Computed values

Crystal  Space group  Case  Functional  Electronic specific heat coefficient [mJ/(mol K²)]  experiment
Zr2V2SSe7  P3m1  -  PBEsol+DMFT  46.51  -
Nb3Sb  Pm-3n  -  PBEsol+DMFT  4.040  Sommerfeld coefficient 4.4 mJ/(mol K²) (A15, heat capacity)
hcp Rh  P63/mmc  -  PBEsol+DMFT  4.731  Rh (fcc, Fm-3m): Sommerfeld coefficient 4.7 mJ/(mol K²)
β-molybdenum monoboride (MoB)  No. 63  -0.8% biaxial strain parallel to (001)  PBEsol+DMFT  2.228  unstrained MoB (phase not stated): Sommerfeld coefficient 2.32 mJ/(mol K²)
PdTa  No. 129  uniaxial [100] strain of -0.8%  PBEsol+DMFT  2.402  -
Ni3Pt4Pd  No. 139  +1.5% biaxial strain parallel to (110)  PBEsol+DMFT  53.344  -
PdCo3Ni2  No. 187  -  PBEsol+DMFT  155.88  -
VSn  -  (10-11) film, about 8 Å thick, with In for the outermost Sn  PBEsol+DMFT  6.246  -
SnGa2Mn6Si3  No. 65  -  PBEsol+DMFT  190.4  -
iron(III) phosphide (FeP)  No. 12  -  PBEsol+DMFT  3.718  -
LaTiPt2Zn  I-4m2  (100) surface, 4.0 Å film  PBEsol+DMFT  22.440  -
MgLaNi2Sb2  P-3m1  -  PBEsol+DMFT  8.706  -
InPdTi  No. 189  -  PBEsol+DMFT  8.802  -
W2NiCoAs4  No. 164  -  PBEsol+DMFT  8.928  -
TiZrNSe  No. 187  -  PBEsol+DMFT  4.836  -
Co2NiIn3  P4/mmm  -  PBEsol+DMFT  25.296  -